Computed values

* CSiGe2 (P-4m2): DFT (LDA) volume of the conventional unit cell 64.09 Å³, number of formula units Z 1
* AlWCN (P3m1): DFT-PBEsol unit cell volume 46.92 Å³, number of formula units Z 1, volume per atom 11.73 Å³
* Sr3Fe2SiO8 (Pmc21): r²SCAN+U volume of the unit cell 366.5 Å³, number of atoms in the cell 28
* L21 ErCu2In: DFT-PBEsol cell volume (16 atoms) 277.7 Å³, volume per atom 17.36 Å³
* orthorhombic NiGe (Pnma): DFT-PBE volume of the unit cell (Z = 4) 111.3 Å³
* TiNbRu2 (Fm-3m): PET-MAD-S 1.6 (machine-learned potential) unit-cell volume (Z = 4) 245.7 Å³
* CaAuLi (Imm2): PET-OMAD-S (machine-learned potential) conventional cell volume 254.3 Å³, number of atoms in the cell 12
* Mg2ZnO3 (P-3m1): DFT (LDA) unit cell volume 54.69 Å³, number of formula units Z 1
* CaMg4Sb2Te2 (R-3m): rev-vdW-DF2 cell volume (hexagonal axes, 27 atoms) 743.9 Å³
* TiHfB2 (Amm2): vdW-DF-cx cell volume V 93.37 Å³, number of formula units Z 2, volume per atom 11.67 Å³
* Cs2SiCl3I3 (R3m): DFT-PBE unit cell volume (hexagonal axes) 1098 Å³, number of formula units Z 3
* MoF5 (C2/m): r²SCAN+U+rVV10 unit cell volume 640.3 Å³, number of formula units Z 8
* VO2 (Fm-3m): DFT-PBEsol cell volume V (12 atoms) 103.6 Å³
* SbGaN2 (P3m1): DFT-PBE volume of the unit cell (Z = 1) 67.54 Å³
* MgCd2Zn3Se6 (Cm): hybrid DFT (HSE06) cell volume (24 atoms) 613.7 Å³
* rock-salt SiC: PET-MAD-S 1.6 (machine-learned potential) unit cell volume 65.66 Å³, number of formula units Z 4, volume per atom 8.208 Å³